Calculated properties

compound  symmetry  functional  result
TiNb4S8  P63/mmc, no. 194  DFT (r2SCAN)  Ti 3d orbital occupancy per atom 2.7; titanium 3d band centre (filled states only, Fermi level at zero) -3.40 eV; Nb 4d orbital occupancy per atom 4.2; S 3p orbital occupancy per atom 4.4; sulfur 3p band centre (filled states only, Fermi level at zero) -4.04 eV
Y3Co4Ga2  C2/m, no. 12  DFT (r2SCAN)  Ga 4p orbital occupancy per atom 2.7; gallium 4p band centre (filled states only, Fermi level at zero) -2.82 eV
K4InI5  R-3m, no. 166  r2SCAN+rVV10  K 3p orbital occupancy per atom 6.0; K 3p-band center vs. VBM (occupied states) -13.26 eV; In 5s orbital occupancy per atom 2.0; In 5s-band center vs. VBM (occupied states) -2.44 eV; In 5p orbital occupancy per atom 0.9; I 5p orbital occupancy per atom 5.6
AlTaCl8  Cmcm  r2SCAN+rVV10  Al 3p orbital occupancy per atom 1.5; Ta 5d orbital occupancy per atom 3.3; Cl 3p orbital occupancy per atom 5.3; Cl 3p-band center vs. VBM (occupied states) -1.80 eV